Computed values

At the TM level, Sc<sub>4</sub>Se<sub>3</sub>STe<sub>2</sub> (Cm) (remark: doubtful: it includes the strain energy of another functional's geometry) shows an enthalpy of mixing ΔH<sub>mix</sub> from the R3m end members Sc<sub>2</sub>Se<sub>2</sub>Te and Sc<sub>2</sub>S<sub>2</sub>Te of 4.182 meV atom⁻¹.